Computed values

[r2SCAN] Pd₄Ag₄Au₅ (I4/m): L* (CIELAB colour) = 82, CIE a* = 1, CIE 1976 b* coordinate = 6, CIELAB chroma C* = 6
[r2SCAN] Sr₂Pd₃SnGe₄ (P4̄m2): L* (CIELAB colour) = 78, CIE a* = 3, CIE 1976 b* coordinate = 8, CIELAB chroma C* = 8
[r2SCAN] Ba₄RhO₆ (I4/mmm): L* (CIELAB colour) = 42, CIE a* = 4, CIE 1976 b* coordinate = -5, CIELAB chroma C* = 7
[r2SCAN] Sc₂HfZn₂ (Cmcm): L* (CIELAB colour) = 77, CIE a* = 0.00, CIE 1976 b* coordinate = 0.00, CIELAB chroma C* = 0.00